Computed values

## ZrS (No. 129)
r2SCAN meta-GGA results
cell volume V: 72.04 Å³
number of formula units Z: 2
volume per atom: 18.01 Å³

## Fe$_{2}$AlSi$_{4}$ (No. 42)
r2SCAN meta-GGA results
cell volume V (Z = 8): 695.0 Å³

## BaBi$_{3}$ (No. 221)
PET-OMat-S (machine-learned potential) results
cell volume V: 137.7 Å³
number of atoms in the cell: 4
volume per atom: 34.43 Å³

## TiIrAgCu (F-43m)
vdW-DF2 results
cell volume V (Z = 4): 257.5 Å³

## In$_{2}$GaAs$_{2}$Sb (No. 156)
SevenNet-l3i5 (machine-learned potential) results
cell volume V: 179.9 Å³
number of atoms in the cell: 6

## Ti5C4O2 (P-3m1)
r2SCAN meta-GGA results
cell volume V (11 atoms): 116.4 Å³

## Ni$_{3}$IrO$_{5}$ (No. 15)
r2SCAN+U results
cell volume V (36 atoms): 366.5 Å³

## Cu2FeAlO4 (P-3m1)
MACE-MPA-0 (machine-learned potential) results
cell volume V (8 atoms): 88.38 Å³

## CuRhTe4 (P2/m)
r2SCAN+rVV10 results
cell volume V (6 atoms): 149.3 Å³

## TiSi (No. 63)
PET-MAD-S 1.6 (machine-learned potential) results
cell volume V (8 atoms): 118.5 Å³
volume per atom: 14.82 Å³

## LaO$_{2}$ (No. 225)
r2SCAN meta-GGA results
cell volume V (12 atoms): 189.2 Å³
volume per atom: 15.77 Å³

## ZnIn$_{2}$SeS$_{3}$ (No. 11)
r2SCAN meta-GGA results
cell volume V (Z = 2): 339.4 Å³
volume per atom: 24.24 Å³